DFT results

SrLuIO6 (P-31c) by r2SCAN meta-GGA → electron occupation of the 5d subshell per lutetium atom 1.1, centre of gravity of the occupied Lu 5d states with respect to the top of the valence band -2.69 eV, electron occupation of the 4f subshell per lutetium atom 14, centre of gravity of the occupied Lu 4f states with respect to the top of the valence band -1.63 eV, electron occupation of the 5p subshell per iodine atom 1.4, centre of gravity of the occupied I 5p states with respect to the top of the valence band -5.84 eV
Cs2Ca(TeO3)2 (R-3m) by r2SCAN meta-GGA → electron occupation of the 2p subshell per oxygen atom 5.1, centre of gravity of the occupied O 2p states with respect to the top of the valence band -1.80 eV
ScAuGa2 (Cmcm) by r2SCAN meta-GGA → electron occupation of the 4p subshell per gallium atom 2.5, Ga 4p-band center vs. EF (occupied states) -3.88 eV
SnIr2S5 (P2/m) by r2SCAN+rVV10 → electron occupation of the 5s subshell per tin atom 1.3, centre of gravity of the occupied Sn 5s states with respect to the top of the valence band -7.53 eV, electron occupation of the 5p subshell per tin atom 2.1, electron occupation of the 5d subshell per iridium atom 7.6, centre of gravity of the occupied Ir 5d states with respect to the top of the valence band -3.23 eV, electron occupation of the 3p subshell per sulfur atom 4.4